Computed values

the Bethe-Salpeter equation (on r²SCAN's bands) predicts that Li₂MgNb₄O₈ [R3̄m] (gap: G0W0) has an E_b^BSE (lowest singlet exciton) of 0.218 eV, an energy difference ΔE between the lowest bright exciton and the lowest singlet state of 0.000 meV, an energy spacing from the lowest singlet exciton (S_1) to the first nondark one of 0.000 meV, a total oscillator strength f_tot of the first bright exciton of 1.83 per nm³ and a f_osc (first bright exciton, optimal polarization) of 2.7 per nm³.